Simulation summary

| formula | symmetry | case | method | remark | result | expt. |
|---|---|---|---|---|---|---|
| VRh | P4/mmm, No. 123 | - | r2SCAN | - | elastic stiffness c13 184.6 GPa; elastic stiffness c33 399.8 GPa; elastic stiffness c44 123.3 GPa; Poisson's ratio (Hill) 0.325; longitudinal acoustic velocity (polycrystalline average) 6.375 km s⁻¹; transverse wave speed c<sub>T</sub> in a polycrystalline solid 3.246 km s⁻¹ | - |
| Bi<sub>2</sub>O<sub>2</sub>S | Pnnm, No. 58 | - | PBEsol | doubtful | mean electronic dielectric constant ε<sub>∞</sub> 11.28; directionally averaged long-wavelength refractive index 3.358 | - |
| SnGe | P-3m1, No. 164 | at 4 GPa | optB88-vdW | - | lowest ω<sub>opt</sub>(Γ) (< 0 if imaginary) 27.99 cm^-1 | - |
| Ba<sub>4</sub>PdTi<sub>2</sub>O<sub>10</sub> | Cmce, No. 64 | - | r2SCAN | - | formation energy relative to the convex hull 0.0 meV atom⁻¹; cohesive energy per atom 5.81 eV per atom; density 5.97 g cm⁻³ | - |
| YRu<sub>2</sub>P<sub>2</sub> | I4/mmm, No. 139 | - | r2SCAN | - | E<sub>f</sub> -1.1 eV per atom | - |
| Nb<sub>3</sub>S<sub>4</sub>(21-30) surface | P6<sub>3</sub>/m, No. 176 | terminated by S over Nb, S, a half-occupied layer of S, S, Nb and Nb | r2SCAN | - | electron work function 5.1 eV | - |
| Mn<sub>2</sub>W<sub>3</sub>Sn | Cmmm, No. 65 | - | PET-OMat-S (machine-learned potential) | - | bulk modulus B 170 GPa | - |
| In<sub>5</sub>Al<sub>2</sub>As<sub>4</sub>Bi<sub>3</sub> | R3m, No. 160 | - | PBEsol | - | average volume per atom 30 A^3/atom | - |
| Ba<sub>3</sub>AlSb<sub>2</sub>O<sub>9</sub> | P-3m1, No. 164 | S substitutional on O (next to 2 Sb), 1 in 18 | PBEsol | - | substitution energy E<sub>sub</sub> 3.7 eV | - |
| Fe<sub>4</sub>Co<sub>4</sub>PtGa | P4/mmm, No. 123 | - | r2SCAN | - | E<sub>f</sub> -0.2 eV per atom | - |
| Sr<sub>3</sub>InAlO<sub>6</sub> | R-3c, No. 167 | - | r2SCAN | - | m<sub>e</sub>* 0.41 m_0 | - |
| Cu<sub>2</sub>Au<sub>6</sub>Ge | C2/m, No. 12 | - | r2SCAN | - | electric field gradient (EFG) V<sub>zz</sub> at copper nuclei 1.40 ×10²¹ V/m²; electric field gradient asymmetry η at the copper nucleus 0.15; modulus of the copper nuclear quadrupole coupling e²Qq/h 7.43 MHz; highest nuclear quadrupole resonance frequency of copper 3.73 MHz; electric field gradient (EFG) V<sub>zz</sub> at germanium nuclei 2.93 ×10²¹ V/m²; electric field gradient asymmetry η at the germanium nucleus 0.75 | - |
| AgAlTe2 | I-42d | Ru substituting for Al, 1 in 10 | PBEsol+DMFT | - | largest long-lived d-shell local moment in the paramagnetic state 0.759 Bohr magnetons; largest instantaneous d-shell magnetic moment 1.558 Bohr magnetons | - |
| C<sub>11</sub>H<sub>12</sub>ClN<sub>3</sub>S<sub>2</sub> | P-1, No. 2 | - | r2SCAN+rVV10 | - | formation energy relative to the convex hull 197 meV atom⁻¹; cohesive energy per atom 4.74 eV per atom; density 1.54 g cm⁻³ | - |
| Hf<sub>2</sub>Pd<sub>9</sub>Sn | P4/mmm, No. 123 | - | r2SCAN | - | NN Hf–Pd separation 2.79 Å; distance between nearest palladium atoms 2.80 Å; NN Pd–Sn separation 2.82 Å | - |
| Cu(O<sub>2</sub>)(SeO<sub>3</sub>) | P2<sub>1</sub>2<sub>1</sub>2<sub>1</sub>, No. 19 | - | r2SCAN | - | effective mass of holes in the b direction 4.7 m_0; c-axis hole mass m<sub>h</sub>,c 7.3 m_0; m<sub>h</sub>* (∥ a) 18 m_0 | - |
| BiNbO<sub>4</sub> | I4<sub>1</sub>/a, No. 88 | hole-type charge carriers | HSE06 + SOC | - | largest ratio of power factor to scattering time at room temperature 19 ×10¹⁰ W/(m K² s); largest ratio of power factor to scattering time at 600 K 39 ×10¹⁰ W/(m K² s); largest ratio of power factor to scattering time at 900 K 59 ×10¹⁰ W/(m K² s) | - |
| SrSO4 | P6422 | - | r2SCAN | - | formation energy relative to the convex hull 21 meV atom⁻¹; cohesive energy per atom 5.09 eV per atom; density 3.03 g cm⁻³ | SrSO4 (celestine, Pnma): density 3.95 g/cm³ |
| V<sub>2</sub>RuB<sub>2</sub> | P4/mbm, No. 127 | - | r2SCAN | - | average Bader charge of V 1.26 e; average Bader charge of Ru -0.61 e; average Bader charge of B -0.96 e | - |
| Ru<sub>2</sub>AlP | P4/mmm, No. 123 | - | r2SCAN | - | Fermi-level DOS projected onto Ru 4d orbitals (per eV per Ru atom) 0.18; Fermi-level DOS projected onto Al 3p orbitals (per eV per Al atom) 0.063; Fermi-level DOS projected onto P 3p orbitals (per eV per P atom) 0.065 | - |
| Y<sub>6</sub>RhTe<sub>2</sub> | P-62m, No. 189 | - | r2SCAN+rVV10 | - | magnetization M 0.1 Bohr magnetons per atom | - |
| RbDyS<sub>2</sub> | R-3m, No. 166 | at 600 K | r2SCAN+rVV10 | - | median mean free path of heat carriers 12 nm; median group velocity of heat-carrying phonons 2.0 km s⁻¹; median phonon scattering time for heat-carrying modes 6.0 ps | - |
| La2Si2O7 | C2/m | - | r2SCAN+rVV10 | - | elongation of the equilibrium morphology 1.01; flatness of the Wulff construction 1.19; largest {hkl} Wulff area fraction 20 %; area-weighted mean surface energy from the Wulff construction 1.096 J/m^2; formation energy at a particle size of 5 nm -3.338 eV per atom; Wadell sphericity of the Wulff polyhedron 0.93 | - |
| YIn(BO<sub>3</sub>)<sub>2</sub> | R-3, No. 148 | - | r2SCAN | - | optical dielectric constant 3.30; ε<sub>0</sub> − ε<sub>∞</sub> 7.80; refractive index n 1.82; Δn 0.091; reflectivity below the band gap 0.084; electronic polarisability 11.6 Å³ per formula unit | - |
| Zr5Ge3 | I4/mcm | - | r2SCAN | metallic, and in good metals electrons carry most of the heat | B/G 1.66; longitudinal sound velocity v<sub>L</sub> 5.69 km s⁻¹; S-wave velocity V<sub>S</sub> 3.29 km s⁻¹; average sound speed v<sub>avg</sub> 3.65 km s⁻¹; Debye temperature (Θ<sub>D</sub>) 402 K; minimum lattice thermal conductivity κ<sub>min</sub> 0.93 W/(m·K) | - |
| La<sub>4</sub>InTe<sub>3</sub> | Pm-3m, No. 221 | - | r2SCAN+rVV10 | - | density 6.41 g cm⁻³; E<sub>compound</sub> − E<sub>competing</sub> phases -9 meV atom⁻¹; cohesive energy per atom 4.94 eV per atom; DOS at E<sub>F</sub> 0.34 per eV per atom | - |
| La3MgRu9Rh6InAs48 | R-3 | - | r2SCAN | - | average volume per atom 19 A^3/atom | - |
| YPd<sub>5</sub>Ge | P4/mmm, No. 123 | - | r2SCAN | - | electric field gradient (EFG) V<sub>zz</sub> at yttrium nuclei -2.06 ×10²¹ V/m²; electric field gradient asymmetry η at the yttrium nucleus 0.00; electric field gradient (EFG) V<sub>zz</sub> at germanium nuclei 0.19 ×10²¹ V/m²; electric field gradient asymmetry η at the germanium nucleus 0.00; modulus of the germanium nuclear quadrupole coupling e²Qq/h 0.918 MHz; highest nuclear quadrupole resonance frequency of germanium 0.153 MHz | - |
| Pd<sub>9</sub>PtAg<sub>2</sub> | P4/mmm, No. 123 | - | r2SCAN + SOC | - | spin-only magnetisation 0.19 T | - |
| ScGa3N4 | Cm | - | r2SCAN | signs depend on the cell's orientation | piezoelectric strain tensor component d<sub>11</sub> -2.4 pC/N; piezoelectric strain tensor component d<sub>12</sub> 1.3 pC/N; piezoelectric strain tensor component d<sub>13</sub> 0.6 pC/N; piezoelectric strain tensor component d<sub>15</sub> -8.1 pC/N; piezoelectric strain tensor component d<sub>24</sub> 4.9 pC/N; piezoelectric strain tensor component d<sub>26</sub> 2.5 pC/N | - |
| Ca<sub>2</sub>P<sub>2</sub>Se<sub>6</sub> | P2<sub>1</sub>/c, No. 14 | - | a search for surface states (r2SCAN+rVV10) | may differ on a face or cut of like energy | calculated band gap narrowing due to unoccupied surface states 0.00 eV; calculated extension of filled surface states into the gap from the valence band edge 0.02 eV; calculated total in-gap energy width of surface states 0.02 eV | - |
| La<sub>2</sub>Ni<sub>3</sub>Zn | Fmmm, No. 69 | - | r2SCAN | - | unscreened free-carrier plasma energy ħω_p 3.30 eV; smallest eigenvalue of the unscreened plasma frequency tensor 3.25 eV; first (lowest) plasmon energy 12.01 eV; plasmonic figure of merit −ε′/ε″ at 633 nm 0.11; opaque-surface solar absorptance α<sub>sol</sub> 39 %; visible light transmittance of a 10 nm film 20 % | - |